[r2SCAN] Ca₅Pd₂ (C2/c, #15): energy above the hull (EAH) = 0.0 meV per atom, cohesive energy (E_coh) = 3.14 eV atom⁻¹, DOS at the Fermi level = 0.57 per eV per atom, band value of the electronic specific heat coefficient = 9.38 mJ/(mol K²), crystallographic density D_x = 3.26 g/cm³
[r2SCAN] Ba₃Sr₄Au₂ (C2/m, #12): energy above the hull (EAH) = 44 meV per atom, cohesive energy (E_coh) = 2.60 eV atom⁻¹, DOS at the Fermi level = 0.74 per eV per atom, band value of the electronic specific heat coefficient = 15.66 mJ/(mol K²), crystallographic density D_x = 4.10 g/cm³, formation energy with SOC = -0.357 eV atom⁻¹